Computed values

| Crystal | Space group | Theory | Result |
|---|---|---|---|
| Au8InAl2 | C2/m | r2SCAN | N_5d(EF) of Au in states/(eV·Au atom) 0.066; N_5s(EF) of In in states/(eV·In atom) 0.11; N_5p(EF) of In in states/(eV·In atom) 0.34; N_3p(EF) of Al in states/(eV·Al atom) 0.27 |
| Ca2YS3 | Immm | r2SCAN | N_3d(EF) of Ca in states/(eV·Ca atom) 0.28; N_4d(EF) of Y in states/(eV·Y atom) 0.88; N_3p(EF) of S in states/(eV·S atom) 0.043 |
| SrCrNiAs2 | I-4m2 | r2SCAN | N_4d(EF) of Sr in states/(eV·Sr atom) 0.17; N_3d(EF) of Cr in states/(eV·Cr atom) 0.29; N_3d(EF) of Ni in states/(eV·Ni atom) 0.26; N_4s(EF) of As in states/(eV·As atom) 0.020; N_4p(EF) of As in states/(eV·As atom) 0.18 |
| YbThGe2O7 | C2 | r2SCAN | N_5d(EF) of Yb in states/(eV·Yb atom) 0.004; N_4f(EF) of Yb in states/(eV·Yb atom) 3.16; N_6d(EF) of Th in states/(eV·Th atom) 0.007; N_5f(EF) of Th in states/(eV·Th atom) 0.013; N_4s(EF) of Ge in states/(eV·Ge atom) 0.005; N_4p(EF) of Ge in states/(eV·Ge atom) 0.003 |
| Sr2FeTcO6 | I4/m | r2SCAN+U | N_4d(EF) of Sr in states/(eV·Sr atom) 0.044; N_3d(EF) of Fe in states/(eV·Fe atom) 0.068; N_4d(EF) of Tc in states/(eV·Tc atom) 1.55; N_2p(EF) of O in states/(eV·O atom) 0.21 |
| Mg8RuZn2 | C2/m | r2SCAN | N_4d(EF) of Ru in states/(eV·Ru atom) 1.12; N_3d(EF) of Zn in states/(eV·Zn atom) 0.004 |
| MgFe2NiC | P4/mmm | r2SCAN | N_3d(EF) of Fe in states/(eV·Fe atom) 0.58; N_3d(EF) of Ni in states/(eV·Ni atom) 0.43; N_2p(EF) of C in states/(eV·C atom) 0.13 |
| Sr3Rh2Sb3 | Cmcm | r2SCAN+rVV10 | N_4d(EF) of Sr in states/(eV·Sr atom) 0.38; N_4d(EF) of Rh in states/(eV·Rh atom) 0.84; N_5s(EF) of Sb in states/(eV·Sb atom) 0.031; N_5p(EF) of Sb in states/(eV·Sb atom) 0.47 |